When orthorhombic AlIn3P2Sb2 [Pmm2] is calculated with PET-MAD-S 1.6 (machine-learned potential), the shear modulus (Hill average) is 26.53 GPa, the Young's modulus (Hill average) is 68.62 GPa, the Poisson's ratio (Hill average) is 0.293, the Vickers hardness (empirical estimate) is 4.006 GPa, the longitudinal speed of sound in a polycrystal is 4.298 km/s and the transverse speed of sound in a polycrystal is 2.324 km/s.
When orthorhombic AuGaO3 [Cmmm] is calculated with MACE-MPA-0 (machine-learned potential), the shear modulus (Hill average) is 53.81 GPa, the Young's modulus (Hill average) is 140.3 GPa, the highest zone-centre vibration of the computed cell is 647.3 cm⁻¹, the Poisson's ratio (Hill average) is 0.304, the longitudinal speed of sound in a polycrystal is 4.718 km/s and the transverse speed of sound in a polycrystal is 2.503 km/s.